{"compound": "V₂Sn₂S₇Se", "space_group": "#156", "method": "r2SCAN+rVV10", "unit cell volume [Å³]": 250.8, "number of formula units Z": 1}
{"compound": "strontium magnesium palladium germanide SrMgPdGe₂", "space_group": "#119", "method": "TM", "unit cell volume [Å³]": 203.0, "number of formula units Z": 2}